First-principles data

| formula | symmetry | system | method | result |
|---|---|---|---|---|
| HfZr2Pd9 | P4/mmm | - | r²SCAN | plasma frequency 2.35 eV; rms Fermi velocity 3.54 ×10⁵ m/s; resistivity times mean free path 41.2 ×10⁻¹⁶ Ω m²; lowest plasma frequency 1.96 eV; highest plasma frequency 2.52 eV; resistivity times mean free path along best axis 39.5 ×10⁻¹⁶ Ω m² |
| C16H22O8 | P-1, No. 2 | pressurized to 1 GPa | DD-r2SCANH | computed band gap 5.58 eV |
| VCrSr2O6 | Fm-3m, No. 225 | - | HSE06, on the structure from r2SCAN+U | electronic permittivity 6.15 |
| BiAu3Sr2 | Fmmm, No. 69 | - | r²SCAN | plasma frequency 3.10 eV; rms Fermi velocity 5.72 ×10⁵ m/s; resistivity times mean free path 35.0 ×10⁻¹⁶ Ω m²; lowest plasma frequency 0.78 eV; highest plasma frequency 3.82 eV; resistivity times mean free path along best axis 21.6 ×10⁻¹⁶ Ω m² |